Calculated properties

Q: What does r2SCAN+rVV10 give for orthorhombic RbGd2CuSe4 (Cmcm)?
A: The average on-site IFC (Rb) is 42 N/m, the average on-site IFC (Gd) is 115 N/m, the average on-site IFC (Cu) is 59 N/m and the average on-site IFC (Se) is 102 N/m.